HSE06 gives the magnesium self-interstitial in MgBeS2 (I-42d) (remark: further charges may be stable) a (2+/+) charge transition level above the VBM of 3.73 eV and a (2+/+) charge transition level below the CBM of 0.45 eV.

r2SCAN gives SrIn2Ge (P21/m) an electric field gradient (EFG) Vzz at strontium nuclei of 2.15 ×10²¹ V/m², a quadrupole asymmetry parameter for strontium of 0.06, a magnitude of CQ(Sr) of 15.9 MHz, a highest Sr NQR frequency of 2.64 MHz, an electric field gradient (EFG) Vzz at germanium nuclei of -2.19 ×10²¹ V/m² and a quadrupole asymmetry parameter for germanium of 0.99.

r2SCAN gives Ni3Zn (Pmmn) an ε1 at 633 nm of -13 and an imaginary relative permittivity (2nk) at 633 nm of 19.

HSE06 gives YTiRuO6 (P2/c) an ε(0) of 29.0.

r2SCAN+rVV10 with HSE06 band edges predicts that a Cu2WS4 (001) (I-42m)/Cu3NbSe4 (100) (P-43m) heterostructure has a valence-band offset (Cu2WS4 minus Cu3NbSe4) of -1.14 eV and a conduction-band offset (Cu2WS4 minus Cu3NbSe4) of -0.99 eV.

LDA predicts that A-type Y2O3 (P-3m1) has a frequency of the lowest Γ-point optical mode (negative values denote imaginary frequencies) of 147.3 cm^-1.

r2SCAN+rVV10 predicts that the Sn (100)–Ti-terminated Ti3SiC2 (0001) interface has a W_sep of 3.32 J m-2, a Wad (capped at 2γ_metal) of 1.19 J m-2, an angle of contact of 0 deg and an interfacial distance of 2.34 angstrom.

r2SCAN predicts that ScPd2AgGa2 (P-3m1) (remark: metallic, and in good metals electrons carry most of the heat) has a bulk/shear modulus ratio of 2.99, a longitudinal acoustic velocity of 4.53 km/s, a transverse sound velocity of 2.18 km/s, an average speed of sound of 2.45 km/s, a θ_Debye of 287 K and a κL,min of 0.77 W/m-K.

HSE06 predicts that oxygen-site fluorine paired with hafnium-site strontium in baddeleyite-type HfO2 (remark: the host may rearrange around Sr_Hf(0)) has an Eb (positive if bound) for neutral defects of 5.04 eV.

r2SCAN+U predicts that K2InPuCl6 (P21/c) has an electric field gradient (EFG) Vzz at potassium nuclei of 1.10 ×10²¹ V/m², a quadrupole asymmetry parameter for potassium of 0.67, a magnitude of CQ(K) of 1.61 MHz, a highest K NQR frequency of 0.864 MHz, an electric field gradient (EFG) Vzz at indium nuclei of -1.68 ×10²¹ V/m² and a quadrupole asymmetry parameter for indium of 0.62.

r2SCAN+rVV10 with HSE06 band edges gives Mg on Al's site in LiAlTe2 (I-42d) (remark: further charges may be stable) a zero-phonon line (ZPL) for electron capture at q = 0 of 2.53 eV, a structural relaxation energy after a defect of charge 0 captures an electron of 0.37 eV, a mean phonon energy ħω for electron capture at q = 0 of 29 meV, a lower bound on the electron–phonon coupling strength (Huang–Rhys S) for electron capture at defect charge 0 of 12.7, a classical ΔEb for nonradiative electron capture at charge 0 of 3.14 eV and a peak emission energy Eem for electron capture at charge 0 (if radiative) of 2.16 eV.

r2SCAN+U predicts that NaTl2NpBr6 (P21/c) has an E_hull of 24 meV atom⁻¹ and a mass density of 5.52 g/cm^3.

MS0 gives Ag7Sn2 (P-3m1) (on the lattice of Ag7Al2) an electronic density of states near the Fermi level (within about 0.2 eV) of 0.219 states/eV per atom.

HSE06 gives an indium vacancy in AgIn5Se8 (P-42m) (site 1b at 0.5 0.5 0.5) (remark: further charges may be stable) a (-/3-) charge transition level above the VBM of 0.89 eV and a (-/3-) charge transition level below the CBM of 0.29 eV.

r2SCAN+rVV10 gives P-4m2 AlInP2(112) [zincblende (110)] on Cmc21 Ag5SbS4(010) a W_sep of 0.85 J m-2, a shortest film–substrate distance of 2.30 angstrom and an interface dipole Δ of -0.52 eV.

HISS+SOC predicts that AlAsSSe3 (P1) (on the lattice of AlPSSe3) has a computed VBM–CBM gap of 2.18 eV.